Calculated properties

1. PdSnS4 [P2/m]: HSE06+D3 average layer spacing d_avg 5.669 Å